DFT results

According to DFT (PBEsol), fluorite-type PtGa2 (space group Fm-3m) has a cell volume V (Z = 4) of 207.7 Å³.

According to DFT-LDA, Al1 N3 Sc1 Y1 (space group No. 44) has a conventional cell volume (Z = 2) of 134.4 Å³.

At the DFT (PBE) level, Pb1 Sn1 Te2 (space group No. 166) shows a cell volume V (hexagonal axes, Z = 3) of 410.1 Å³.

According to rVV10, TlClBr2 (space group P1) has a cell volume of 251.9 Å³ and a number of formula units Z of 2.

According to DFT (r2SCAN), O4 Pb1 W1 (space group No. 198) has a unit cell volume of 403.2 Å³, a number of atoms in the cell of 24 and a volume per atom of 16.80 Å³.

According to r²SCAN+D4+SOC, Rb2SrCdAs2 (space group P-4m2) has a volume of the conventional unit cell of 199.5 Å³ and a number of formula units Z of 1.

At the r²SCAN+D3(BJ) level, Mg1 O3 Ti1 (space group No. 36) shows a volume of the unit cell (20 atoms) of 203.8 Å³.

At the optPBE-vdW level, Al1 Fe3 Y2 (space group No. 166) shows a conventional cell volume (hexagonal axes, 18 atoms) of 302.9 Å³.